Computed values

| formula | symmetry | theory | remark | total spin moment per formula unit [μB] |
|---|---|---|---|---|
| orthorhombic Mn2FeNiGe2 | Amm2 | DFT (r2SCAN) | another spin order may be lower | 8.73 |